DFT results

| crystal | space group | case | theory | cross-section at the first peak of the F K edge by the Bethe-Salpeter equation [Mb] |
|---|---|---|---|---|
| nitrogen trifluoride | Pa-3 | element: F | the Bethe-Salpeter equation for an X-ray absorption spectrum (on r2SCAN's bands) | 4.80 |